Calculated properties

According to r2SCAN+rVV10, Cl1 Ra1 Se1 (Immm) has a hole eff. mass (b direction) of 0.85 mₑ and a hole effective mass along the a axis of 1.8 mₑ.

According to r2SCAN+U, Ba7 Ca2 Mn3 O20 V2 (R-3m) has an occupation n_5p per Ba atom of 5.9, a barium 5p band centre (filled states only, valence band top at zero) of -11.11 eV, an occupation n_3d per Mn atom of 4.8, a manganese 3d band centre (filled states only, valence band top at zero) of -3.46 eV, an occupation n_3d per V atom of 3.0 and a vanadium 3d band centre (filled states only, valence band top at zero) of -4.51 eV.

At the r2SCAN level, La2 O7 Sr1 W1 (P2_1/c) shows a Fröhlich coupling constant α for electrons of 4.60, a polaron binding energy E_pol (electron) of 307 meV and a mean longitudinal optical phonon energy of 62 meV.

At the r2SCAN+rVV10 level, a SiO2(001) (I-42d)/tetragonal SnO2(100) junction shows a separation work of 1.33 J/m^2, a shortest nearest-neighbour distance across the interface of 1.67 angstrom and an interfacial dipole energy of -0.05 eV.

At the PBEsol level, Mn2 Ni1 O16 Pt1 S4 (C2/m) shows a heat of formation of -1.10 eV atom⁻¹.

At the r2SCAN level, B4 La3 (Immm) shows a modulus of rigidity of 32.2 GPa, a Young's modulus of 82.5 GPa, a Poisson coefficient of 0.28, a theoretical density of 5.54 g/cm^3, a K of 57.3 GPa and a universal anisotropy of 6.5.

According to r2SCAN+rVV10, C10H6Br2O2 (P2_1/c) has a computed band-gap energy of 2.88 eV.

According to r2SCAN, Cd3 Hg3 Se2 Te4 (Cm) has a computed minimum vertical band gap of 0.199 eV.